First-principles data

| formula | space group | system | method | remark | result | measured |
|---|---|---|---|---|---|---|
| zinc-blende GaAs | F-43m | N on As's site next to a vacancy of Ga | r²SCAN | - | lowest energy found relative to the nearest pair (charge -3, 4.7 Å apart) 0.54 eV | - |
| Ni7SnSb2 | I4/mmm | - | r²SCAN | - | unscreened plasma energy of free electrons 3.71 eV; least unscreened plasma energy over polarisations 3.42 eV; lowest plasmon 16.63 eV; plasmonic quality −ε1/ε2 at 633 nm 0.69; sunlight absorbed by an opaque piece 36 %; daylight through a 10 nm film 33 % | - |
| Cu2ZrF8 | I222 | (0 0 1)-oriented surface, top layer Cu, then 2 F, from the bulk band edges | r²SCAN | - | surface electron affinity 5.76 eV | - |
| Y3Al5O12 | Ia-3d | V migration by the interstitial mechanism, garnet, charge +2, unpaired electrons: 3 | HSE06 | - | migration barrier (in all three dimensions) 1.03 eV | - |
| Ba3SrCu2 | C2/m | - | r2SCAN+rVV10 | - | mean Bader charge (Ba) 0.57 e; mean Bader charge (Sr) 0.54 e; mean Bader charge (Cu) -1.13 e | - |
| Sr3LaB24 | Cmmm | - | r²SCAN | - | states at the Fermi level per eV per atom of its element (Sr 4d) 0.11; states at the Fermi level per eV per atom of its element (La 5d) 0.29; states at the Fermi level per eV per atom of its element (La 4f) 0.064; states at the Fermi level per eV per atom of its element (B 2p) 0.031 | - |
| SrCa2P2 | P-3m1 | Li on Ca's site, in the growth that favours it most | r2SCAN+rVV10 with HSE06 band edges | - | formation energy with Fermi level in mid gap 0.76 eV | - |
| Ho3GaO6 | Cmc2_1 | - | r²SCAN | 4f levels left out | switching barrier upper bound 220 meV/atom; polar well depth upper bound 220 meV/atom; ideal switching field upper bound 199 MV/cm; non-polar reference's energy above the crystal 220 meV/atom | - |
| VO | P2/c | - | r2SCAN+U | - | density 5.56 g/cm³; energy above competing phases 29 meV/atom | VO (Fm-3m): density 5.758 g/cm³ |
| KZnRhF6 | Imma | - | r²SCAN | - | energy above hull 16 meV/atom; cohesive energy 3.81 eV/atom; density 3.88 g/cm³ | - |
| Hf3Ni2RhGa3 | P-62m | - | r²SCAN | - | colour CIELAB (L*) 77; colour CIELAB (a*) -2; colour CIELAB (b*) -3; colour CIELAB (C*) 4 | - |
| PtNb2S6 | C2/m | - | rev-vdW-DF2 | - | calculated band gap 0.00 eV | - |
| MgInAlSe4 | I-4 | - | r2SCAN+rVV10 | - | isochoric specific heat at 298 K 0.334 J/(g K) | - |
| InGaZnO4 | P2/m | interstitial H next to interstitial H, an ordered alloy | PBE0 | - | binding energy (positive if they attract) (H_i(+1) + H_i(+1) → H_i–H_i(+2)) -0.26 eV | - |
| F-43m ErAuSn(110) on P-43m Cu3TaTe4(110) | - | - | r2SCAN+rVV10 | - | work of separation 1.14 J/m²; shortest distance across 2.44 Å; interface dipole -0.41 eV | - |
| MgAl2Se4 | I-42m | - | rev-vdW-DF2 | - | shear modulus (Hill average) 19.32 GPa; Young's modulus (Hill average) 49.92 GPa; energy relative to the P-42m structure -0.47 meV/atom; Poisson's ratio (Hill average) 0.292 | - |
| C13H14ClN | P2_1 | - | r2SCAN+rVV10 | - | volume 9.8 Å³/atom | - |
| Li2NdGdF8 | I-4 | - | r²SCAN | - | distance to the valence top of the other spin 0.32 eV | - |
| Mo2Mn3Co | R-3m | - | r²SCAN | - | shear modulus 120 GPa; Young's modulus 292 GPa; Poisson ratio 0.21; density 8.92 g/cm³; hydrostatic bulk modulus 165 GPa; universal anisotropy index 0.10 | - |
| BaSr6Ag2 | C2/m | - | r²SCAN | - | energy above hull 51 meV/atom; cohesive energy 2.15 eV/atom; density 3.28 g/cm³ | - |
| ZnV2O4 | I41/a | V 2p3/2 core level | HSE06 | - | binding energy from the valence band top 511.08 eV | - |
| Cu2Nb8O21 | C2/m | (1 0 0)-oriented surface, top layer Nb, then 2 O, from the bulk band edges | r²SCAN | - | surface electron affinity 3.69 eV | - |
| CaLaAgFeO6 | P1 | - | HSE06 | - | calculated band gap 1.06 eV | - |
| α-quartz germanium dioxide | - | N substituting for O complexed with Al substituting for Ge | r²SCAN | - | binding energy (positive if they attract) (Al_Ge(0) + N_O(+1) → Al_Ge–N_O(+1)) 1.48 eV; binding energy (positive if they attract) (Al_Ge(0) + N_O(0) → Al_Ge–N_O(0)) 0.87 eV; binding energy (positive if they attract) (Al_Ge(-1) + N_O(0) → Al_Ge–N_O(-1)) -0.36 eV; binding energy (positive if they attract) (Al_Ge(-1) + N_O(-1) → Al_Ge–N_O(-2)) -1.22 eV | - |
| TiRuSi | Pnma | -4.5% biaxial strain in the (001) plane, other dimensions held | HSE06 | - | energy relative to the unstrained cell 85.41 meV/atom; mean in-plane stress, positive in tension -23.74 GPa | - |
| Ti6RhIr | Cmmm | - | r²SCAN | - | elastic constant (C44) 78.0 GPa; elastic constant (C55) 67.5 GPa; elastic constant (C66) 68.0 GPa | - |
| Mg3MoO6 | R3 | neutral O vacancy defect, 9b lattice site, (x, y, z) = (0.05, 0.67, 0.28), O-rich chemical potential limit | r²SCAN | - | defect formation energy 5.18 eV | - |
| Y2BiO2 | I4/mmm | Se substituting for O, 1 out of 10 | v2-sregTM | - | density of states within about 0.4 eV of the Fermi level 0.126 states/eV per atom | - |
| HfAs | R3m | spin-orbit: if heavy | Ziman's formula (on r2SCAN's electron-phonon coupling, with PBEsol's spin-orbit correction) | - | rise of the phonon-limited resistivity with temperature at 300 K in r2SCAN, with any correction for spin-orbit coupling 0.355 % per K | - |
| BaSr2GaO4F | I4/mcm | vanadium substituting for Ga | r2SCAN with HSE06 band edges | further charges may be stable | transition level above valence band (+2/+1) 2.76 eV; transition level below conduction band (+2/+1) 2.97 eV; transition level above valence band (+1/0) 3.75 eV; transition level below conduction band (+1/0) 1.98 eV; transition level above valence band (0/-1) 5.03 eV; transition level below conduction band (0/-1) 0.70 eV | - |
| Ba2PF | P3m1 | - | r2SCAN+rVV10 | - | shear modulus 10.7 GPa; Young's modulus 28.8 GPa; Poisson ratio 0.34; density 4.14 g/cm³; hydrostatic bulk modulus 30.5 GPa; universal anisotropy index 1.2 | - |
| HfNb2Zn6 | R-3m | - | r²SCAN | - | states at the Fermi level per eV per atom of its element (Hf 5d) 0.73; states at the Fermi level per eV per atom of its element (Nb 4d) 0.90; states at the Fermi level per eV per atom of its element (Zn 3d) 0.016 | - |